r²SCAN run on AlS [P63/mmc] finished: depth of absorption at 30.4 nm by TDDFT = 447.3 nm, depth of absorption at 58.4 nm by TDDFT = 29.6 nm, reflectance at 30.4 nm by TDDFT = 0.17 %, reflectance at 58.4 nm by TDDFT = 5.7 %